Calculated properties

CsCaN3O6 (space group R3) by DFT-PBEsol => volume 15.2 Å³ per atom
FePt$_{4}$PdAs (iron platinum palladium arsenide) (space group P4/mmm) by DFT (r2SCAN) => net magnetic moment 0.00 μB per atom
SiSe$_{2}$ (space group Ibam), lattice fixed to that of SiS$_{2}$ by HSE06+D3 => calculated smallest direct gap 2.918 eV
Ta-Rh-Ni-Cu compound TaRhNiCu (space group I-4m2) by DFT (r2SCAN) => lowest optical phonon at the zone centre (negative if imaginary) 146.6 cm⁻¹